Formula; Space group; System; Functional; E_form [eV per atom]
LaYHfO5; Pbca; no spin; r2SCAN+rVV10; -3.86